{"compound": "Mg2AsN3", "space_group": "No. 36", "method": "r2SCAN+rVV10", "total spin moment per formula unit [μB]": 0.00}
{"compound": "Ti4Fe3Cu", "space_group": "No. 229", "method": "r2SCAN meta-GGA", "magnetic moment per formula unit [μB]": 0.41}